{"formula": "Ba3ZnON2", "sg": "P4/mmm", "xc": "HSE06", "calculated minimum direct energy gap [eV]": 1.29, "calculated Eg (with SOC) [eV]": 1.21}
{"formula": "marcasite-type RuAs₂", "sg": "Pnnm", "xc": "HSEsol", "calculated minimum direct energy gap [eV]": 1.59}
{"formula": "Na2PtH6", "sg": "Fm-3m", "xc": "GW (G0W0 from r²SCAN)", "calculated minimum direct energy gap [eV]": 6.89, "Z factor at the valence band edge": 0.81, "Z_CBM": 0.83, "calculated Eg (with SOC) [eV]": 5.90, "calculated lowest direct bandgap including spin-orbit interaction [eV]": 6.73}
{"formula": "K₂SCl₄", "sg": "I4/mmm", "xc": "r²SCAN+rVV10", "calculated minimum direct energy gap [eV]": 2.51}
{"formula": "Th₂Ta₂O₉", "sg": "C222₁", "xc": "HSE06", "calculated minimum direct energy gap [eV]": 4.95, "calculated Eg (with SOC) [eV]": 4.81, "calculated lowest direct bandgap including spin-orbit interaction [eV]": 4.81}
{"formula": "NaGaTe₂", "sg": "I4/mcm", "xc": "HSE06", "calculated minimum direct energy gap [eV]": 1.04}
{"formula": "Mg₅TeSe₄", "sg": "P3m1", "xc": "HSE06", "calculated minimum direct energy gap [eV]": 2.41, "calculated Eg (with SOC) [eV]": 2.12, "calculated lowest direct bandgap including spin-orbit interaction [eV]": 2.12}
{"formula": "C8HCsN4O2", "sg": "P-1", "xc": "HSE06", "calculated minimum direct energy gap [eV]": 2.46, "calculated Eg (with SOC) [eV]": 2.43}
{"formula": "CsGaS₂-mC16", "xc": "HSE06", "calculated minimum direct energy gap [eV]": 4.43, "calculated Eg (with SOC) [eV]": 4.42}
{"formula": "Tl₃TaS₄", "sg": "I-43m", "xc": "rev-vdW-DF2", "calculated minimum direct energy gap [eV]": 2.54, "experiment": "band gap = 2.6 eV"}
{"formula": "TlRuCl₆", "sg": "R-3m", "xc": "HSE06", "calculated minimum direct energy gap [eV]": 1.50}
{"formula": "CaMgCu₂P₂", "sg": "P-3m1", "xc": "HSE06", "calculated minimum direct energy gap [eV]": 1.51, "calculated Eg (with SOC) [eV]": 0.16, "calculated lowest direct bandgap including spin-orbit interaction [eV]": 1.50}
{"formula": "La₄CuNiO₈", "sg": "C2/m", "xc": "HSE06", "calculated minimum direct energy gap [eV]": 3.16}
{"formula": "TlVPS₅", "sg": "C2/m", "xc": "HSE06", "calculated minimum direct energy gap [eV]": 1.48, "calculated Eg (with SOC) [eV]": 1.37}
{"formula": "KLi₂TlF₆", "sg": "R3", "xc": "HSE06", "calculated minimum direct energy gap [eV]": 4.95, "calculated Eg (with SOC) [eV]": 4.91, "calculated lowest direct bandgap including spin-orbit interaction [eV]": 4.94}
{"formula": "Tl₃CrSb₂Te₆", "sg": "C2/m", "xc": "HSE06", "calculated minimum direct energy gap [eV]": 0.51}
{"formula": "Sr₃SnI₂", "sg": "C2/c", "xc": "HSE06", "calculated minimum direct energy gap [eV]": 0.78}
{"formula": "NaCoSeS", "sg": "R3m", "xc": "HSE06", "calculated minimum direct energy gap [eV]": 2.24, "calculated Eg (with SOC) [eV]": 1.41, "calculated lowest direct bandgap including spin-orbit interaction [eV]": 2.18}
{"formula": "Cs2Zr(AsO4)2", "sg": "P-3", "xc": "HSE06", "calculated minimum direct energy gap [eV]": 6.10, "calculated Eg (with SOC) [eV]": 6.09}
{"formula": "Ce₃(BO₃)S₃", "sg": "P-1", "xc": "r2SCAN", "calculated minimum direct energy gap [eV]": 0.28}
{"formula": "C₄H₈N₂O", "sg": "P2₁/c", "xc": "HSE06", "calculated minimum direct energy gap [eV]": 6.29, "calculated Eg (with SOC) [eV]": 6.29}
{"formula": "La₂ZnMoO₆", "sg": "P-1", "xc": "HSE06", "calculated minimum direct energy gap [eV]": 1.93}
{"formula": "NaZnPO4", "sg": "P21/c", "xc": "HSE06", "calculated minimum direct energy gap [eV]": 5.90, "calculated Eg (with SOC) [eV]": 5.86}
{"formula": "InGeSe₃", "sg": "P-31m", "xc": "GW (G0W0 from r²SCAN)", "calculated minimum direct energy gap [eV]": 1.98, "Z factor at the valence band edge": 0.77, "Z_CBM": 0.79, "calculated Eg (with SOC) [eV]": 1.57, "calculated lowest direct bandgap including spin-orbit interaction [eV]": 1.87}